DFT results

r²SCAN+rVV10 run on MgPSe₂S [No. 12] finished: E_f = -0.8 eV/atom
r²SCAN+rVV10 run on Cmcm HfSi2(010) on P6/mmm LaZn5(10-10), fit 2 finished: work of separation = 2.56 J/m², shortest film–substrate distance = 2.33 angstrom, CPD = 0.0203 eV
r²SCAN+rVV10 with HSE06 band edges run on film of hexagonal chromium aluminum carbide (0001) on rhombohedral barium hexafluorostannate (112̄0) (remark: this method failed a lab check: a barrier's change between two metals on one substrate) finished: n-type Schottky barrier height = 1.54 eV, p-type Schottky barrier height = 6.21 eV
r²SCAN+U+rVV10 run on CaCu3Tc4O12 [Im-3] finished: energy gain of the lowest magnetic state found (collinear or noncollinear) over the trial's own order = 11.2 meV per magnetic atom, energy gain of noncollinear order at fixed geometry = 15.3 meV per magnetic atom, E(lowest collinear) − E(noncollinear) = 11.2 meV per magnetic atom, noncoplanar stabilization energy relative to the most stable coplanar or collinear spin configuration = 0.0 meV per magnetic atom, net magnetization μ₀M with unconstrained spin directions = 0.09 T, net magnetization per magnetic atom after relaxation of the spin directions = 0.23 μ_B
r²SCAN+U run on LiZn2V3O8 [C2/c] finished: hull distance = 15 meV per atom, volumetric mass density = 4.86 g/cm3
HSE06 + SOC run on TiGeO₄ [No. 14], positive charge carriers (holes) finished: S at carrier concentration 1e+18 cm⁻³ and T = 900 K = 699 μV/K, S at carrier concentration 1e+19 cm⁻³ and T = 900 K = 501 μV/K, S at carrier concentration 1e+20 cm⁻³ and T = 900 K = 305 μV/K, S at carrier concentration 1e+21 cm⁻³ and T = 900 K = 130 μV/K
r²SCAN+rVV10 shifted to the HSE06 gap run on C₂H₈Ag₂ClN₅O₃S₂ [No. 2] finished: long-wavelength index of refraction = 1.87, high-frequency relative permittivity = 3.50, refractive index at a wavelength of 589 nm = 1.92, static electronic birefringence = 0.253, optical birefringence at 589 nm = 0.278, Abbe number (νd) = 25
r²SCAN run on Ti₄Nb₃Pd [No. 47] finished: unscreened plasma frequency = 3.67 eV, rms band velocity at the Fermi level = 2.57 ×10⁵ m/s, figure of merit ρ0λ = 10.2 ×10⁻¹⁶ Ω m², minimum unscreened plasma frequency = 2.84 eV, ωp,max = 4.62 eV, ρ × λ (best axis) = 6.83 ×10⁻¹⁶ Ω m²
r²SCAN run on Zr₃BS₂ [No. 12] finished: C11 = 237 GPa, C12 = 69.7 GPa, C13 = 90.0 GPa, C22 = 241 GPa, C23 = 86.1 GPa, C33 = 215 GPa
r²SCAN run on LiCaSn [No. 187] finished: phonon energy at which the cumulative resistivity at 77 K reaches 50% of its total = 10 meV
r²SCAN+rVV10 run on a-(ZrO₂)₀.₆₂(BaO)₀.₃₈ (remark: a learned potential made the glass) finished: average BEC of Ba = 2.76 e, average BEC of O = -2.45 e, average BEC of Zr = 4.69 e
r²SCAN+rVV10 run on fcc platinum (100) on tetragonal strontium orthotitanate (001) finished: shortest film–substrate distance = 2.16 angstrom, interface dipole = 4.00 eV
r²SCAN run on a-(SnO₂)₀.₅₉(ZnO)₀.₃₁₇(Al₂O₃)₀.₀₉₃ (remark: a learned potential made the glass) finished: static relative permittivity = 14.393
r²SCAN+rVV10 run on Y3AuSe2 [Immm] finished: C_abs/V of a small sphere in water (400–700 nm) = 22 μm²/μm³, C_abs/V of a small sphere in water (700–1350 nm) = 11 μm²/μm³
r²SCAN run on Rb₂TaCl₃F [No. 71] finished: frequency of the lowest Γ-point optical mode (negative values denote imaginary frequencies) = 38.28 1/cm
r²SCAN run on Ca₃OsN₃ [No. 63] finished: average volume per atom = 16 Å³/atom